Calculated properties

Ag$_2$Au$_4$Sn$_3$ (space group C2/m, monoclinic)
functional: GGA-PBEsol
V/N: 20 A^3/atom

BaP (space group P$\bar{6}$2m, hexagonal)
functional: r2SCAN+rVV10 and r2SCAN
maximum squared thickness-shear coupling factor: 0.8 %
max. e31,f (clamped film): 0.17 C/m²
maximum harvesting FOM (e$_{31}$,f)²/(ε_0ε_r): 0.28 GPa